{"compound": "monoclinic Sc2Se2S", "space_group": "C2/m, no. 12", "method": "r2SCAN meta-GGA", "specific heat c at T = 300 K [kJ/(kg K)]": 0.420}
{"compound": "rhombohedral ordered ZnSe0.8S0.2", "space_group": "R3m, no. 160", "method": "r2SCAN meta-GGA", "specific heat c at T = 300 K [kJ/(kg K)]": 0.350}
{"compound": "rhombohedral ZnAlPSe", "space_group": "R3m, no. 160", "method": "r2SCAN meta-GGA", "specific heat c at T = 300 K [kJ/(kg K)]": 0.439}
{"compound": "MgV2O4", "space_group": "I41/a", "method": "r²SCAN+U", "specific heat c at T = 300 K [kJ/(kg K)]": 0.679}
{"compound": "TeO3", "space_group": "R-3c", "method": "r2SCAN meta-GGA", "specific heat c at T = 300 K [kJ/(kg K)]": 0.409}
{"compound": "CdTe", "method": "r²SCAN+rVV10", "specific heat c at T = 300 K [kJ/(kg K)]": 0.203}
{"compound": "rhombohedral La3YO6", "space_group": "R-3, no. 148", "method": "r2SCAN meta-GGA", "specific heat c at T = 300 K [kJ/(kg K)]": 0.358}
{"compound": "GaP", "method": "r2SCAN meta-GGA", "specific heat c at T = 300 K [kJ/(kg K)]": 0.433}